Calculated properties

Crystal  Space group  System  Method  Remark  Result
SrPb3Ti4O12  Amm2, #38  -  r²SCAN  -  orientationally averaged effective hole mass (harmonic average) 0.646 m0
InGaAl8As4P6  Pm  +1.5% biaxial strain in the (001) plane  r²SCAN  -  orientationally averaged effective hole mass (harmonic average) 0.296 m0; energy relative to the unstrained structure 5.549 meV atom⁻¹; avg. in-plane stress (+ = tension) 2.658 GPa
GaB4P4Sb  I-4  -  GGA-PBEsol  -  orientationally averaged effective hole mass (harmonic average) 0.358 m0; isotropic shear modulus μ (Hill approximation) 111.5 GPa; isotropic Young's modulus in the Voigt–Reuss–Hill (VRH) scheme 262.1 GPa; elastic tensor component C11 264.0 GPa; elastic tensor component C12 58.29 GPa
rhombohedral double perovskite Ba2BiTaO6  -  -  GLLB-SC  doubtful  orientationally averaged effective hole mass (harmonic average) 0.468 m0
C2I4O2Pt2  C2/c  -2.25% biaxial strain in the (001) plane  r²SCAN  doubtful  orientationally averaged effective hole mass (harmonic average) 2.311 m0
orthorhombic yttrium orthoaluminate  -  biaxially strained by +2% in the (100) plane  r²SCAN  -  orientationally averaged effective hole mass (harmonic average) 1.026 m0; energy relative to the unstrained structure 9.732 meV atom⁻¹; avg. in-plane stress (+ = tension) 7.761 GPa
silver(III) oxide  Fdd2, #43  biaxially strained by +1% in the (100) plane  GGA-PBEsol  -  orientationally averaged effective hole mass (harmonic average) 2.858 m0; energy relative to the unstrained structure 1.014 meV atom⁻¹; avg. in-plane stress (+ = tension) 1.602 GPa
SnPt2S3Se3  P3m1, #156  biaxially strained by -0.8% in the (0001) plane  r2SCAN+D3(BJ)-ATM  -  orientationally averaged effective hole mass (harmonic average) 2.190 m0; energy relative to the unstrained structure 1.607 meV atom⁻¹; avg. in-plane stress (+ = tension) -1.498 GPa
GeH3Cl  Cmc21  +2% biaxial strain in the (001) plane  LDA  -  orientationally averaged effective hole mass (harmonic average) 1.561 m0
La2S2Se  R-3m, #166  -  r2SCAN+D3(BJ)  -  orientationally averaged effective hole mass (harmonic average) 1.063 m0; isotropic shear modulus μ (Hill approximation) 11.23 GPa; isotropic Young's modulus in the Voigt–Reuss–Hill (VRH) scheme 29.77 GPa; elastic tensor component C11 84.01 GPa; elastic tensor component C12 31.12 GPa
Rb2MgI4  I4/mmm, #139  -  LAK  -  orientationally averaged effective hole mass (harmonic average) 1.395 m0
ordered Sn0.5Ge0.5Se0.5Te0.5  R3m, #160  -  WC  -  orientationally averaged effective hole mass (harmonic average) 0.214 m0